NbFe (Pm-3m) was studied in r2SCAN meta-GGA, where its permittivity at 633 nm (ε1) equals 0.87 and its permittivity at 633 nm (ε2) equals 19. Y₂Pt₂Ga (Immm) was studied in r2SCAN meta-GGA, where its permittivity at 633 nm (ε1) equals -3.0 and its permittivity at 633 nm (ε2) equals 14. Within r2SCAN meta-GGA, Zr₆GaBi₂ (P-62m) is found to have a permittivity at 633 nm (ε1) of -1.7 and a permittivity at 633 nm (ε2) of 23. Ca4IrSn (C2/c) was studied in r2SCAN meta-GGA, where its permittivity at 633 nm (ε1) equals 0.58 and its permittivity at 633 nm (ε2) equals 14.